Computed values

Calculations on MgMnN2 (R-3m) with r2SCAN yield a distance to the next valence band of its spin of 0.00 eV.
With HSE06, we obtain for AgCu2PS4 (I-42m) a calculated smallest direct gap of 2.632 eV.
With r²SCAN+U, we obtain for Mn2P3O10 (P-1) an elastic constant (C45) of 13.3 GPa, an elastic constant (C46) of 1.4 GPa and an elastic constant (C56) of -4.6 GPa.
With r²SCAN+SOC, we obtain for a neutral indium-site vacancy (site 3 of 4) in CaLa2In9 (P4/mmm) (24-atom simulation cell, with respect to the elemental phases) a formation energy of 1.12 eV.
Calculations on SnHg3Mg4S6Te2 (I4mm) with PBEsol yield a formation energy of -0.67 eV per atom.
Calculations on electrons in ZnBeS2 (P-4m2) with HSE06 + spin-orbit coupling yield a highest power factor over relaxation time (300 K) of 9.1 ×10¹⁰ W/(m K² s), a highest power factor over relaxation time (600 K) of 27 ×10¹⁰ W/(m K² s) and a highest power factor over relaxation time (900 K) of 49 ×10¹⁰ W/(m K² s).
Calculations on ordered W0.75Mo0.25C (Cmm2) with mBEEF yield a density of states within about 0.2 eV of the Fermi level of 0.166 states/eV per atom.
With r2SCAN, we obtain for SrCu2Al (R3m) a daylight through a 10 nm film of 50 %, a width of hyperbolic range of 0.00 eV and a mean interband ε2 from 800 to 2500 nm of 27.